Simulation summary

The complex formed by a substitutional Ga impurity at the Hf site and H in an interstitial position in ordered Hf$_{0.5}$Zr$_{0.5}$O$_{2}$ (Pc) (compositionally ordered alloy) was studied in DFT-HSE06, where its complex binding energy (E$_{F}$ at midgap, positive if bound) equals 0.59 eV and its complex binding energy (neutral defects, positive if bound) equals 4.99 eV.
The complex formed by a substitutional Zn impurity at the Sn site and a substitutional Zn impurity at the Sn site in cassiterite (SnO$_{2}$) was studied in PBE0 (remark: the host may rearrange around Zn_Sn–Zn_Sn(0)), where its complex binding energy (Zn$_\text{Sn}^{0}$ + Zn$_\text{Sn}^{0}$ → (Zn$_\text{Sn}$–Zn$_\text{Sn}$)$^{0}$, positive if bound) equals 1.94 eV.
The complex formed by a substitutional F impurity at the O site and a Sc vacancy in cubic Sc$_{2}$O$_{3}$ (Ia$\bar{3}$) was studied in DFT-r2SCAN (remark: the host may rearrange around F_O–v_Sc(+2); the host may rearrange around v_Sc(+1)), where its complex binding energy (F$_\text{O}^{1+}$ + V$_\text{Sc}^{1+}$ → (F$_\text{O}$–V$_\text{Sc}$)$^{2+}$, positive if bound) equals 0.56 eV.
The complex formed by a substitutional Mn impurity at the Ga site and H in an interstitial position in GaN was studied in DFT-r2SCAN, where its complex binding energy (Mn$_\text{Ga}^{1+}$ + H$_\text{i}^{1+}$ → (Mn$_\text{Ga}$–H$_\text{i}$)$^{2+}$, positive if bound) equals -0.04 eV, its complex binding energy (Mn$_\text{Ga}^{0}$ + H$_\text{i}^{1+}$ → (Mn$_\text{Ga}$–H$_\text{i}$)$^{1+}$, positive if bound) equals 0.64 eV and its complex binding energy (Mn$_\text{Ga}^{1-}$ + H$_\text{i}^{1+}$ → (Mn$_\text{Ga}$–H$_\text{i}$)$^{0}$, positive if bound) equals 1.14 eV.
The complex formed by a substitutional Ga impurity at the Si site and a substitutional Sn impurity at the Ge site in zinc-blende Si$_{0.5}$Ge$_{0.5}$ (F$\bar{4}$3m) (compositionally ordered alloy) was studied in DFT-HSE06 (remark: Sn_Ge(0) can rearrange into a lower defect), where its complex binding energy (Ga$_\text{Si}^{1-}$ + Sn$_\text{Ge}^{0}$ → (Ga$_\text{Si}$–Sn$_\text{Ge}$)$^{1-}$, positive if bound) equals -0.09 eV.
Within DFT-HSE06, C on Si's site next to Ga on Si's site in α-quartz SiO2 (P3221) (remark: the host may rearrange around C_Si–Ga_Si(+1)) is found to have a complex binding energy (E$_{F}$ at the VBM, positive if bound) of 0.74 eV.
The complex formed by a substitutional Si impurity at the Hf site and a substitutional Y impurity at the Hf site in o-HfO$_{2}$ (Pca2$_{1}$) was studied in DFT-r2SCAN, where its complex binding energy (Si$_\text{Hf}^{1+}$ + Y$_\text{Hf}^{1-}$ → (Si$_\text{Hf}$–Y$_\text{Hf}$)$^{0}$, positive if bound) equals 0.46 eV, its complex binding energy (Si$_\text{Hf}^{0}$ + Y$_\text{Hf}^{1-}$ → (Si$_\text{Hf}$–Y$_\text{Hf}$)$^{1-}$, positive if bound) equals 0.34 eV and its complex binding energy (Si$_\text{Hf}^{2-}$ + Y$_\text{Hf}^{1-}$ → (Si$_\text{Hf}$–Y$_\text{Hf}$)$^{3-}$, positive if bound) equals -0.06 eV.
Within PBE0, Hf on Al's site next to Hf on Al's site in α-Al2O3 (R-3c) is found to have a complex binding energy (Hf$_\text{Al}^{1+}$ + Hf$_\text{Al}^{1+}$ → (Hf$_\text{Al}$–Hf$_\text{Al}$)$^{2+}$, positive if bound) of -0.36 eV, a complex binding energy (Hf$_\text{Al}^{0}$ + Hf$_\text{Al}^{1+}$ → (Hf$_\text{Al}$–Hf$_\text{Al}$)$^{1+}$, positive if bound) of 1.01 eV, a complex binding energy (Hf$_\text{Al}^{0}$ + Hf$_\text{Al}^{0}$ → (Hf$_\text{Al}$–Hf$_\text{Al}$)$^{0}$, positive if bound) of 1.71 eV, a complex binding energy (Hf$_\text{Al}^{1-}$ + Hf$_\text{Al}^{0}$ → (Hf$_\text{Al}$–Hf$_\text{Al}$)$^{1-}$, positive if bound) of 2.11 eV and a complex binding energy (Hf$_\text{Al}^{1-}$ + Hf$_\text{Al}^{1-}$ → (Hf$_\text{Al}$–Hf$_\text{Al}$)$^{2-}$, positive if bound) of 1.80 eV.
Within PBE0, the complex formed by a substitutional P impurity at the Si site and antisite Si on the N sublattice in beta-Si$_{3}$N$_{4}$ (remark: some electrons of P_Si–Si_N(-3) may be the host's own; P_Si–Si_N can rearrange into a lower defect) is found to have a complex binding energy (P$_\text{Si}^{2-}$ + Si$_\text{N}^{1-}$ → (P$_\text{Si}$–Si$_\text{N}$)$^{3-}$, positive if bound) of 3.34 eV.
Within DFT-r2SCAN, the complex formed by Bi on a lattice site and P on a lattice site in Ge is found to have a complex binding energy (Bi$_\text{Ge}^{1+}$ + P$_\text{Ge}^{1+}$ → (Bi$_\text{Ge}$–P$_\text{Ge}$)$^{2+}$, positive if bound) of -0.31 eV.
The complex formed by a substitutional Ca impurity at the La site and a substitutional N impurity at the O site in rhombohedral AlLaO$_{3}$ (R$\bar{3}$c) was studied in DFT-HSE06 (remark: Ca_La–N_O(+5) may not be converged), where its complex binding energy (Ca$_\text{La}^{1+}$ + N$_\text{O}^{4+}$ → (Ca$_\text{La}$–N$_\text{O}$)$^{5+}$, positive if bound) equals 2.14 eV.
C on N's site next to Zn on Al's site in wurtzite AlN (P63mc) was studied in DFT-HSE06, where its complex binding energy (E$_{F}$ at midgap, positive if bound) equals -0.55 eV, its complex binding energy (E$_{F}$ at the CBM, positive if bound) equals -0.70 eV and its complex binding energy (neutral defects, positive if bound) equals 1.13 eV.
The complex formed by a substitutional Si impurity at the Y site and H in an interstitial position in cubic Y$_{2}$O$_{3}$ was studied in DFT-r2SCAN (remark: Si_Y–H_i(-2) has rearranged away from the named sites), where its complex binding energy (Si$_\text{Y}^{1-}$ + H$_\text{i}^{1-}$ → (Si$_\text{Y}$–H$_\text{i}$)$^{2-}$, positive if bound) equals -0.25 eV.
C on O's site next to Ga on In's site in bixbyite In2O3 (Ia-3) was studied in PBE0 (remark: the host may rearrange around C_O(+4)), where its complex binding energy (C$_\text{O}^{4+}$ + Ga$_\text{In}^{0}$ → (C$_\text{O}$–Ga$_\text{In}$)$^{4+}$, positive if bound) equals 1.10 eV.
Within DFT-HSE06, the complex formed by a substitutional Na impurity at the Cd site and a Te vacancy in CdTe is found to have a complex binding energy (Na$_\text{Cd}^{1-}$ + V$_\text{Te}^{2+}$ → (Na$_\text{Cd}$–V$_\text{Te}$)$^{1+}$, positive if bound) of 0.86 eV and a complex binding energy (Na$_\text{Cd}^{1-}$ + V$_\text{Te}^{0}$ → (Na$_\text{Cd}$–V$_\text{Te}$)$^{1-}$, positive if bound) of 0.57 eV.
Within DFT-HSE06, the complex formed by a substitutional Cu impurity at the Ga site and a substitutional Zn impurity at the Ga site in GaAs is found to have a complex binding energy (E$_{F}$ at the VBM, positive if bound) of 0.13 eV, a complex binding energy (E$_{F}$ at midgap, positive if bound) of -0.39 eV, a complex binding energy (E$_{F}$ at the CBM, positive if bound) of -0.59 eV and a complex binding energy (neutral defects, positive if bound) of 0.13 eV.